First-principles data

Compound  Symmetry  Method  Remark  ΔE$_{mix}$ vs. Cmcm Hf$_{3}$AlN and Cmcm Zr$_{3}$AlN [meV atom⁻¹]
orthorhombic HfZr$_{5}$Al$_{2}$N$_{2}$  No. 38  AM05  doubtful: it includes the strain energy of another functional's geometry  0.300